Simulation summary

Q: What does GGA-PBEsol give for BiPbGa (No. 107)?
A: The resistivity at 300 K of a square wire 8 nm wide, with spin-orbit coupling is 50.8 μΩ cm.